Computed values

DFT-HSE06 predicts that the (100) surface of CuGeO3 (P21/c) (ending in half a plane of O over half a plane of Ge, half a plane of O and O, from the bulk band edges) has a surface electron affinity of 4.59 eV. G0W0 from HSE06 with spin-orbit coupling gives Sb2Te2S (R-3m) an E_inv (G0W0, negative for inverted bands) of 0.31 eV and a G0W0 class margin of 0.31 eV. DFT-r2SCAN predicts that Cu7P (Fm-3m) has a perceptual lightness L* of 87, a CIELAB a* of 1, a CIELAB yellow-blue coordinate b* of 5 and a chroma C* of 5. DFT-r2SCAN predicts that PuTl2Cs3O6 (C2/m) has a hole eff. mass (7° from [10−1]) of 1.3 m_e, a hole effective mass along the b axis of 4.7 m_e and a hole eff. mass (9° from [101]) of 4.9 m_e. HISS gives Rb4IrS4 (C2/m) (remark: not the ground state; without LO-TO splitting) a highest optical phonon frequency at Γ of 400 cm⁻¹. DFT-r2SCAN gives Gd2MoO12Se3 (P-1) (calculated at 600 K) a lattice thermal conductivity (κ_l) along [100] of 2.1 W/(m·K), a LTC along the b-axis of 2.1 W/(m·K) and a lattice thermal conductivity along the c axis of 1.4 W/(m·K). DFT-r2SCAN predicts that Ba4Re2O12B (Cm) has a valence-band separation E_v1 − E_v2 within the VBM spin channel of 1.95 eV. DFT-r2SCAN predicts that Li3N2H16B3 (P2_1) has a max. electronic part of the linear EO coefficient r of 0.14 pm/V.